formula, symmetry, functional, result
BiLa2Te, I41/amd, optPBE-vdW, unit-cell volume (16 atoms) 574.1 Å³
3R-WSe2, R3m, vdW-DF-cx, volume of the unit cell (hexagonal axes) 184.0 Å³; number of atoms in the cell 9; volume per atom 20.45 Å³
Ni4CaSiP2, P4/mmm, DFT-LDA, unit cell volume (8 atoms) 102.4 Å³; volume per atom 12.80 Å³
PtSnSSe3, Cm, r²SCAN+D3(BJ), unit-cell volume 276.2 Å³; number of atoms in the cell 12
InAgTeSe, P21, DFT (PBEsol), unit cell volume 483.0 Å³; number of formula units Z 4
KVN2, P4/nmm, DFT (r2SCAN), volume of the conventional unit cell 116.1 Å³; number of formula units Z 2
BiB3O6 (BiBO), Pna21, DFT (r2SCAN), unit cell volume 360.4 Å³; number of atoms in the cell 40
AlGaAsSb, R3m, DFT-LDA, "unit cell volume (hexagonal axes, 12 atoms) 302.0 Å³"